niobium nickel arsenide NbNiAs in Pnma
functional: PBEsol
net magnetic moment: 0.00 μB/formula unit